Simulation summary

tetragonal Mn8N (space group #136) by DFT-r2SCAN → N-site V_zz 1.15 ×10²¹ V/m², η of the EFG at N 0.33, N quadrupolar coupling constant C_Q (absolute value) 0.570 MHz, highest nuclear quadrupole resonance frequency of nitrogen 0.475 MHz
La7CoBr12 (space group R-3) by r2SCAN+rVV10 → Co-site V_zz -8.59 ×10²¹ V/m², η of the EFG at Co 0.53, Co quadrupolar coupling constant C_Q (absolute value) 87.3 MHz, highest nuclear quadrupole resonance frequency of cobalt 18.2 MHz
rhombohedral Li2BaMg2Si2 (space group #166) by DFT-r2SCAN → Si-site V_zz 0.93 ×10²¹ V/m², η of the EFG at Si 0.00
Ge3(BF4)F5 (space group P21/c) by r2SCAN+rVV10 → B-site V_zz -0.34 ×10²¹ V/m², η of the EFG at B 0.91, B quadrupolar coupling constant C_Q (absolute value) 0.337 MHz, highest nuclear quadrupole resonance frequency of boron 0.190 MHz
CrMnFe (space group P3m1) by DFT-r2SCAN → Cr-site V_zz 0.13 ×10²¹ V/m², η of the EFG at Cr 0.00, Cr quadrupolar coupling constant C_Q (absolute value) 0.483 MHz, highest nuclear quadrupole resonance frequency of chromium 0.241 MHz, Mn-site V_zz -0.63 ×10²¹ V/m², η of the EFG at Mn 0.00
tetragonal CuInAt4 (space group #82) by r2SCAN+rVV10 → Cu-site V_zz -0.45 ×10²¹ V/m², η of the EFG at Cu 0.00, Cu quadrupolar coupling constant C_Q (absolute value) 2.42 MHz, highest nuclear quadrupole resonance frequency of copper 1.21 MHz, In-site V_zz 0.47 ×10²¹ V/m², η of the EFG at In 0.00
tetragonal NH4OCN (space group #129) by r2SCAN+rVV10 → C-site V_zz -3.43 ×10²¹ V/m², η of the EFG at C 0.00, H-site V_zz 2.69 ×10²¹ V/m², η of the EFG at H 0.01, H quadrupolar coupling constant C_Q (absolute value) 0.186 MHz, highest nuclear quadrupole resonance frequency of hydrogen 0.140 MHz
tetragonal TaNb2Mo (space group #123) by DFT-r2SCAN → Ta-site V_zz 4.26 ×10²¹ V/m², η of the EFG at Ta 0.00, Ta quadrupolar coupling constant C_Q (absolute value) 327 MHz, highest nuclear quadrupole resonance frequency of tantalum 70.0 MHz, Nb-site V_zz 0.57 ×10²¹ V/m², η of the EFG at Nb 0.00